Calculated properties

- C10H8F2O2 (space group P-1): r²SCAN+rVV10 unit cell volume 382.8 Å³, number of formula units Z 2
- BaSrPb2Se4 (space group P2/m): PET-MAD-S 1.6 (machine-learned potential) conventional cell volume 253.0 Å³, number of atoms in the cell 8
- Ga2AlNAs2 (space group I-4m2): PET-OMAD-S (machine-learned potential) unit cell volume 220.6 Å³, number of atoms in the cell 12
- BaBS3 (space group P2_1/c): r²SCAN+rVV10 unit cell volume (Z = 4) 551.0 Å³, volume per atom 27.55 Å³
- ZnAlInSiN4 (space group I-4): PBEsol (remark: doubtful: it relaxed to a cell whose proportions differ from the given one's by over 8%) unit cell volume 183.1 Å³, number of atoms in the cell 16, volume per atom 11.44 Å³
- Al2Si2S3O3 (space group P1): r2SCAN unit cell volume (Z = 1) 143.9 Å³
- Cr23C6-type Hf3Ni20B6: r2SCAN unit cell volume 1182 Å³, number of formula units Z 4
- BiSbTe (space group Pnma): HSE06 conventional cell volume 403.4 Å³, number of formula units Z 4, volume per atom 33.62 Å³